amorphous La₀.₆Ti₀.₂₅Zr₀.₁Si₀.₀₅Ox | r²SCAN+rVV10 (remark: a learned potential made the glass) | cv (harmonic, 500 K): 0.460 J/g·K | cv (harmonic, 600 K): 0.473 J/g·K
amorphous Sb48Te29Se23 | r²SCAN+rVV10 (remark: a learned potential made the glass) | cv (harmonic, 100 K): 0.180 J/g·K | cv (harmonic, 150 K): 0.200 J/g·K | cv (harmonic, 200 K): 0.208 J/g·K | cv (harmonic, 250 K): 0.212 J/g·K | cv (harmonic, 300 K): 0.214 J/g·K | cv (harmonic, 400 K): 0.216 J/g·K
amorphous Si–Sb–Te–Se (12 at.% Si, 19 at.% Sb, 28 at.% Te and 41 at.% Se) | r²SCAN+rVV10 (remark: a learned potential made the glass) | cv (harmonic, 100 K): 0.190 J/g·K | cv (harmonic, 150 K): 0.219 J/g·K | cv (harmonic, 200 K): 0.234 J/g·K | cv (harmonic, 250 K): 0.243 J/g·K | cv (harmonic, 300 K): 0.249 J/g·K | cv (harmonic, 400 K): 0.255 J/g·K
amorphous ZnTeOx (Zn:Te = 19:81) | r²SCAN+rVV10 (remark: a learned potential made the glass) | cv (harmonic, 500 K): 0.439 J/g·K | cv (harmonic, 600 K): 0.451 J/g·K
amorphous Ge28Te48Se24 | r²SCAN+rVV10 (remark: a learned potential made the glass) | cv (harmonic, 100 K): 0.186 J/g·K | cv (harmonic, 150 K): 0.214 J/g·K | cv (harmonic, 200 K): 0.227 J/g·K | cv (harmonic, 250 K): 0.234 J/g·K | cv (harmonic, 300 K): 0.238 J/g·K | cv (harmonic, 400 K): 0.242 J/g·K
amorphous indium tin zinc oxide (In₀.₅₂Sn₀.₂₈Zn₀.₂O₁.₅₄) | r²SCAN+rVV10 (remark: a learned potential made the glass) | cv (harmonic, 500 K): 0.440 J/g·K | cv (harmonic, 600 K): 0.453 J/g·K
amorphous Ti68Nb32 oxide | r²SCAN+rVV10 (remark: a learned potential made the glass) | cv (harmonic, 100 K): 0.222 J/g·K | cv (harmonic, 150 K): 0.354 J/g·K | cv (harmonic, 200 K): 0.458 J/g·K | cv (harmonic, 250 K): 0.536 J/g·K | cv (harmonic, 300 K): 0.595 J/g·K | cv (harmonic, 400 K): 0.671 J/g·K
Fe–Co–Ta–Nb glass (44 at.% Fe, 27 at.% Co, 17 at.% Ta and 12 at.% Nb) | r2SCAN (remark: a learned potential made the glass) | cv (harmonic, 100 K): 0.182 J/g·K | cv (harmonic, 150 K): 0.235 J/g·K | cv (harmonic, 200 K): 0.261 J/g·K | cv (harmonic, 250 K): 0.275 J/g·K | cv (harmonic, 300 K): 0.283 J/g·K | cv (harmonic, 400 K): 0.291 J/g·K
amorphous Hf62Ta22Si16 oxide | r²SCAN+rVV10 (remark: a learned potential made the glass) | cv (harmonic, 500 K): 0.358 J/g·K | cv (harmonic, 600 K): 0.372 J/g·K
amorphous Hf74Ge26 oxide | r²SCAN+rVV10 (remark: a learned potential made the glass) | cv (harmonic, 100 K): 0.127 J/g·K | cv (harmonic, 150 K): 0.189 J/g·K | cv (harmonic, 200 K): 0.238 J/g·K | cv (harmonic, 250 K): 0.276 J/g·K | cv (harmonic, 300 K): 0.304 J/g·K | cv (harmonic, 400 K): 0.340 J/g·K
amorphous nickel-tantalum-boron (50 at.% Ni, 10 at.% Ta and 40 at.% B) | r2SCAN (remark: a learned potential made the glass) | cv (harmonic, 100 K): 0.181 J/g·K | cv (harmonic, 150 K): 0.261 J/g·K | cv (harmonic, 200 K): 0.317 J/g·K | cv (harmonic, 250 K): 0.357 J/g·K | cv (harmonic, 300 K): 0.385 J/g·K | cv (harmonic, 400 K): 0.420 J/g·K
amorphous Nb2O5 | r²SCAN+rVV10 (remark: a learned potential made the glass; the cells have voids) | cv (harmonic, 100 K): 0.204 J/g·K | cv (harmonic, 150 K): 0.306 J/g·K | cv (harmonic, 200 K): 0.384 J/g·K | cv (harmonic, 250 K): 0.443 J/g·K | cv (harmonic, 300 K): 0.487 J/g·K | cv (harmonic, 400 K): 0.544 J/g·K
amorphous Hf-Zr-Al-Ba-O-N (cation ratio Hf:Zr:Al:Ba = 53:26:13:8, N/(N+O) = 0.28) | r²SCAN+rVV10 (remark: a learned potential made the glass) | cv (harmonic, 500 K): 0.369 J/g·K | cv (harmonic, 600 K): 0.381 J/g·K
amorphous C60H40 at 1.812 g/cm³ | r²SCAN+rVV10 (remark: a learned potential made the glass) | cv (harmonic, 100 K): 0.234 J/g·K | cv (harmonic, 150 K): 0.418 J/g·K | cv (harmonic, 200 K): 0.607 J/g·K | cv (harmonic, 250 K): 0.800 J/g·K | cv (harmonic, 300 K): 0.993 J/g·K | cv (harmonic, 400 K): 1.36 J/g·K
amorphous Sb29Ge26Te24Se21 | r²SCAN+rVV10 (remark: a learned potential made the glass) | cv (harmonic, 500 K): 0.243 J/g·K | cv (harmonic, 600 K): 0.244 J/g·K
amorphous In91Hf9 oxide | r²SCAN+rVV10 (remark: a learned potential made the glass) | cv (harmonic, 100 K): 0.159 J/g·K | cv (harmonic, 150 K): 0.229 J/g·K | cv (harmonic, 200 K): 0.283 J/g·K | cv (harmonic, 250 K): 0.321 J/g·K | cv (harmonic, 300 K): 0.348 J/g·K | cv (harmonic, 400 K): 0.381 J/g·K
Fe–Ti–B–P glass (61 at.% Fe, 9 at.% Ti, 7 at.% B and 23 at.% P) | r2SCAN (remark: a learned potential made the glass) | cv (harmonic, 100 K): 0.255 J/g·K | cv (harmonic, 150 K): 0.356 J/g·K | cv (harmonic, 200 K): 0.416 J/g·K | cv (harmonic, 250 K): 0.452 J/g·K | cv (harmonic, 300 K): 0.475 J/g·K | cv (harmonic, 400 K): 0.501 J/g·K
amorphous Al₀.₅₃Ba₀.₄₇Ox | r²SCAN+rVV10 (remark: a learned potential made the glass) | cv (harmonic, 500 K): 0.503 J/g·K | cv (harmonic, 600 K): 0.522 J/g·K
amorphous In47Zn27Zr16Ga10 oxide | r²SCAN+rVV10 (remark: a learned potential made the glass) | cv (harmonic, 100 K): 0.187 J/g·K | cv (harmonic, 150 K): 0.272 J/g·K | cv (harmonic, 200 K): 0.336 J/g·K | cv (harmonic, 250 K): 0.382 J/g·K | cv (harmonic, 300 K): 0.414 J/g·K | cv (harmonic, 400 K): 0.455 J/g·K
amorphous HfTiTaOx (Hf:Ti:Ta = 83:9:8) | r²SCAN+rVV10 (remark: a learned potential made the glass) | cv (harmonic, 500 K): 0.337 J/g·K | cv (harmonic, 600 K): 0.349 J/g·K
amorphous Al₀.₃₉Hf₀.₃₇Mg₀.₂₄Ox | r²SCAN+rVV10 (remark: a learned potential made the glass) | cv (harmonic, 100 K): 0.149 J/g·K | cv (harmonic, 150 K): 0.241 J/g·K | cv (harmonic, 200 K): 0.318 J/g·K | cv (harmonic, 250 K): 0.378 J/g·K | cv (harmonic, 300 K): 0.423 J/g·K | cv (harmonic, 400 K): 0.483 J/g·K
amorphous Ge–As–S (12 at.% Ge, 7 at.% As and 81 at.% S) | r²SCAN+rVV10 (remark: a learned potential made the glass) | cv (harmonic, 100 K): 0.322 J/g·K | cv (harmonic, 150 K): 0.419 J/g·K | cv (harmonic, 200 K): 0.482 J/g·K | cv (harmonic, 250 K): 0.523 J/g·K | cv (harmonic, 300 K): 0.549 J/g·K | cv (harmonic, 400 K): 0.579 J/g·K
Fe–Nb–B glass (68 at.% Fe, 16 at.% Nb and 16 at.% B) | r2SCAN (remark: a learned potential made the glass) | cv (harmonic, 100 K): 0.220 J/g·K | cv (harmonic, 150 K): 0.304 J/g·K | cv (harmonic, 200 K): 0.352 J/g·K | cv (harmonic, 250 K): 0.382 J/g·K | cv (harmonic, 300 K): 0.401 J/g·K | cv (harmonic, 400 K): 0.423 J/g·K